DFT results

[DFT (r2SCAN)] Y10PN [P2/m], (001)-plane biaxial strain: +2% (remark: without LO-TO splitting): highest zone-center phonon frequency = 370 cm⁻¹
[r2SCAN+U] NbCoLaCaO6 [Pc]: electrons per atom (filled shells, Nb 4d) = 2.5, band centre from the valence band top (filled shells, Nb 4d) = -4.21 eV, electrons per atom (filled shells, O 2p) = 5.0, band centre from the valence band top (filled shells, O 2p) = -2.74 eV
[DFT (r2SCAN)] Na2MgSnBr6 [R3]: computed band gap = 3.46 eV
[hybrid DFT (HSE06)] monoclinic HfO2 [P21/c], La on Hf's site next to W on Hf's site (remark: the host may rearrange around La_Hf(+2)): binding energy (positive if they attract) (Fermi level at the host's own trapped hole's level) = 0.05 eV